Simulation summary

With PET-OMAD-S (machine-learned potential), we obtain for Zr₃Pd₄As₄ (I4̄2m) a cell volume V of 434.1 Å³ and a number of formula units Z of 2.
With GGA-PBEsol, we obtain for W₂MoPd₃Si₃ (I4mm) a cell volume V of 256.4 Å³, a number of atoms in the cell of 18 and a volume per atom of 14.24 Å³.
With r²SCAN, we obtain for RbFeTi₂O₆ (P2/m) a cell volume V of 278.6 Å³ and a number of atoms in the cell of 20.
Calculations on Fe₃Ir₄Si (I4/mmm) with r²SCAN yield a cell volume V (16 atoms) of 212.3 Å³.
Calculations on O1-LiTiS₂ with GGA-PBEsol yield a cell volume V (Z = 1) of 61.04 Å³.
Calculations on spinel ZnSc₂O₄ with r²SCAN0 yield a cell volume V (56 atoms) of 657.4 Å³.
Calculations on ilmenite-type LiNbO3 (R-3) with MACE-MPA-0 (machine-learned potential) yield a cell volume V (hexagonal axes) of 352.4 Å³ and a number of atoms in the cell of 30.
Calculations on Rb₂Te (P6₃/mmc) with r²SCAN yield a cell volume V (6 atoms) of 256.8 Å³ and a volume per atom of 42.80 Å³.